{"formula": "YZn3GaBi4", "sg": "P1", "xc": "r2SCAN+rVV10", "cell volume V (Z = 8) [Å³]": 1850}
{"formula": "TiAgGa2", "sg": "P3m1", "xc": "DFT (r2SCAN)", "unit cell volume [Å³]": 67.87, "number of atoms in the cell": 4}
{"formula": "LaRuMnSi2", "sg": "I-4m2", "xc": "DFT (r2SCAN)", "volume of the unit cell (10 atoms) [Å³]": 177.5}
{"formula": "Ti3Cr5", "sg": "Im-3m", "xc": "DFT (PBEsol)", "unit-cell volume [Å³]": 204.3, "number of formula units Z": 2, "volume per atom [Å³]": 12.77}
{"formula": "HfSnSe3S", "sg": "P1", "xc": "MACE-MPA-0 (machine-learned potential)", "remark": "doubtful: it relaxed to a cell whose proportions differ from the given one's by over 8%", "volume of the unit cell [Å³]": 284.4, "number of formula units Z": 2, "volume per atom [Å³]": 23.70}
{"formula": "ordered Si0.75Ge0.25O2", "sg": "P2", "xc": "DFT (PBEsol)", "unit-cell volume [Å³]": 97.05, "number of atoms in the cell": 12}
{"formula": "Cs4BeH6", "sg": "Cm", "xc": "r2SCAN+rVV10", "unit cell volume (22 atoms) [Å³]": 534.2, "volume per atom [Å³]": 24.28}
{"formula": "ideal β-cristobalite germanium dioxide", "xc": "DFT (PBEsol)", "volume of the unit cell (Z = 8) [Å³]": 500.1}
{"formula": "sodium tetratungstate (Na2W4O13)", "sg": "P-1", "xc": "DFT (r2SCAN)", "cell volume V (Z = 1) [Å³]": 262.0}
{"formula": "RbK3Mn3F11", "sg": "Amm2", "xc": "r2SCAN+U", "unit cell volume (Z = 2) [Å³]": 578.9, "volume per atom [Å³]": 16.08}
{"formula": "yttrium niobate (YNbO4)", "sg": "P-4m2", "xc": "DFT (PBEsol)", "unit cell volume (Z = 1) [Å³]": 67.64}
{"formula": "γ-Fe23C6", "xc": "DFT (r2SCAN)", "cell volume V [Å³]": 1165, "number of atoms in the cell": 116}
{"formula": "Co5Cu", "sg": "P2/m", "xc": "DFT (PBEsol)", "volume of the unit cell (6 atoms) [Å³]": 63.16}
{"formula": "PrNiIn4", "sg": "Cmcm", "xc": "DFT (r2SCAN)", "conventional cell volume [Å³]": 542.4, "number of formula units Z": 4}
{"formula": "pyrite-type SiAs2", "sg": "Pa-3", "xc": "DFT (PBE)", "unit cell volume [Å³]": 227.3, "number of atoms in the cell": 12}
{"formula": "iron(II) oxide (FeO)", "sg": "I4/m", "xc": "r2SCAN+U", "volume of the conventional unit cell [Å³]": 660.5, "number of formula units Z": 16}
{"formula": "Li2TiCl6", "sg": "P-31m", "xc": "DFT (r2SCAN)", "cell volume V (Z = 1) [Å³]": 183.5}
{"formula": "NaPd2Se3", "sg": "P-3m1", "xc": "r2SCAN+rVV10", "volume of the conventional unit cell [Å³]": 263.8, "number of formula units Z": 2, "volume per atom [Å³]": 21.98}
{"formula": "Co3Si", "sg": "Cmcm", "xc": "DFT (r2SCAN)", "unit-cell volume [Å³]": 167.7, "number of formula units Z": 4, "volume per atom [Å³]": 10.48}
{"formula": "BaSnN2", "sg": "I-42d", "xc": "SOGGA", "conventional cell volume (Z = 4) [Å³]": 286.2}
{"formula": "Al4PN2Sb", "sg": "P3m1", "xc": "DFT (PBE)", "cell volume V [Å³]": 131.0, "number of formula units Z": 1, "volume per atom [Å³]": 16.38}
{"formula": "Nb14RuIr", "sg": "Cmmm", "xc": "DFT (r2SCAN)", "conventional cell volume (Z = 2) [Å³]": 556.2}
{"formula": "zinc-blende SiGe", "sg": "F-43m", "xc": "AM05", "cell volume [Å³]": 170.1, "number of formula units Z": 4, "volume per atom [Å³]": 21.26}
{"formula": "SiGeBi2Se6", "sg": "P31m", "xc": "DFT (LDA)", "cell volume [Å³]": 259.5, "number of atoms in the cell": 10}